At the GFN1-xTB (tight binding) level, zinc-blende beryllium selenide [F-43m, #216] shows a unit cell volume of 136.1 Å³ and a number of atoms in the cell of 8.

According to optB88-vdW, ScPbAsI₂ [P-6m2, #187] has a unit cell volume of 208.7 Å³ and a number of atoms in the cell of 5.